Calculated properties

formula & symmetry & system & method & remark & E$_{bind}$ for W$_{\mathrm{Hf}}$ (q = -1) + Va$_{\mathrm{O}}$ (q = -2) -> (W$_{\mathrm{Hf}}$–Va$_{\mathrm{O}}$) (q = -3) (positive if bound) [eV] \\
\hline
monoclinic HfO2 & P21/c & W on Hf's site next to a vacancy of O & HSE06 & some electrons of W_Hf–v_O(-3) may be the host's own & 2.22 \\